We ran r2SCAN meta-GGA on monoclinic Cu$_2$CdGeTe$_2$Se$_2$ (space group C2) and found that its total spin moment is 0.00 μB per formula unit. When tetragonal MoNiPt$_2$ (space group I4/mmm) is calculated with r2SCAN meta-GGA, the magnetic moment is 0.35 μB/formula unit. When trigonal Na$_2$IrF$_6$ (space group P-31m) is calculated with MS-B86bl (remark: other calculations of this phase find no net moment), the net moment per formula unit is 1.00 μB. When Sc15RhC8 (space group P3m1) is calculated with r2SCAN meta-GGA, the net magnetic moment is 0.15 μB/formula unit. We ran HSEsol on orthorhombic Ce$_2$Li$_2$O$_2$TeS (space group Imma) (remark: another spin order may be lower) and found that its total magnetic moment is 2.0 μB per formula unit. We ran DFT-LDA on cubic Co$_7$Ru (space group Im-3m) (remark: another spin order may be lower) and found that its total spin moment is 12.10 μB per formula unit. We ran r2SCAN meta-GGA on NaCaSbO4 (space group Pnma) and found that its net moment is 0.00 μB/formula unit. When α-Ga$_2$O$_3$ (space group R-3c) is calculated with r2SCAN meta-GGA, the net magnetic moment is 0.00 μB per formula unit. We ran r²SCAN+U on rhombohedral Sr$_2$MnPdO$_6$ (space group R-3m) and found that its net magnetic moment is 0.00 μB per formula unit. We ran r²SCAN+rVV10 on orthorhombic PbEu$_3$S$_4$ (space group Cmmm) and found that its net moment is 21.00 μB per formula unit. When F6 Li1 Pd1 Tl1 (space group P312) is calculated with r2SCAN meta-GGA, the total spin moment per formula unit is 0.00 μB. We ran r²SCAN+U on BaCuO2(O2) (space group P-1) and found that its magnetic moment is 0.00 μB/formula unit.